First-principles data

formula; space group; functional; energy above hull [meV/atom]; cohesive energy [eV/atom]; states at Fermi level [per eV per atom]; unenhanced Sommerfeld coefficient [mJ/(mol K²)]; density [g/cm³]; formation energy with spin-orbit coupling [eV/atom]
monoclinic OsCuSrO5; C2/c, No. 15; DFT (r2SCAN); 22; 5.10; 0.30; 5.68; 6.69; -1.602